DFT results

When MgNi2Ge2 in I4/mmm is calculated with r2SCAN, the Im ε<sub>inter</sub> at ħω = 3 eV is 12 and the Im ε<sub>inter</sub> at ħω = 5 eV is 6.9. We ran r2SCAN+rVV10 on ZrGeTe<sub>3</sub>Se in Cmc2<sub>1</sub> and found that its electron effective mass m<sub>e</sub>* along the a direction is 0.32 mₑ, its effective mass of electrons along the crystallographic b axis is 0.61 mₑ and its electron effective mass along [001] is 0.64 mₑ. When Pd5ZnP in P4/mmm is calculated with r2SCAN, from the Fermi surface, the average plasma frequency is 4.71 eV. We ran r2SCAN on interstitial H next to interstitial O in β-Si3N4 in P63/m and found that its binding energy E<sub>b</sub> (positive means attraction) for H<sub>i</sub><sup>+</sup> + O<sub>i</sub><sup>0</sup> → (H<sub>i</sub>-O<sub>i</sub>)<sup>+</sup> is 0.41 eV. When Ag<sub>2</sub>RuSc<sub>3</sub> in P4/mmm is calculated with r2SCAN, the width of the hyperbolic region is 0.00 eV and the average interband dielectric loss factor ε″ over the 800–2500 nm band is 20. We ran r2SCAN on PbAuLa in P6<sub>3</sub>/mmc and found that its electric field gradient V<sub>zz</sub> at La is 1.60 ×10²¹ V/m², its electric field gradient asymmetry η at the lanthanum nucleus is 0.00, its La quadrupolar coupling magnitude is 7.98 MHz, its max. NQR freq. (La) is 1.71 MHz, its electric field gradient V<sub>zz</sub> at Pb is -21.3 ×10²¹ V/m² and its electric field gradient asymmetry η at the lead nucleus is 0.00. We ran r2SCAN on Rh<sub>6</sub>MnSc in P4/mmm and found that its Sc 3d PDOS per atom integrated over occupied states is 1.8, its Sc 3d-band center vs. E<sub>F</sub> (occupied states) is -2.55 eV, its Mn 3d PDOS per atom integrated over occupied states is 5.5, its Mn 3d-band center vs. E<sub>F</sub> (occupied states) is -2.81 eV, its Rh 4d PDOS per atom integrated over occupied states is 8.3 and its Rh 4d-band center vs. E<sub>F</sub> (occupied states) is -2.65 eV. We ran PBEsol+DMFT on RhPrSi in P4/nmm and found that its long-time d-shell moment in the paramagnet (maximum over sites) is 0.037 μ_B, its largest instantaneous d-shell magnetic moment is 1.204 μ_B and its quasiparticle mass enhancement factor m*/m<sub>b</sub> is 1.024.